First-principles data

tetragonal AgRb₂F₅ (P4/mmm, No. 123)
functional: r2SCAN
E_coh: 3.25 eV atom⁻¹
crystallographic density D_x: 3.89 g cm⁻³

tetradymite Te₂Bi₂S
functional: AFQMC
E_coh: 2.950 eV atom⁻¹

rhombohedral TlBiTe₂ (thallium bismuth telluride) (R3m, No. 160)
functional: AFQMC
E_coh: 2.751 eV atom⁻¹

orthorhombic AlV₃N (Cmcm, No. 63)
functional: r2SCAN
E_coh: 5.21 eV atom⁻¹
crystallographic density D_x: 5.39 g cm⁻³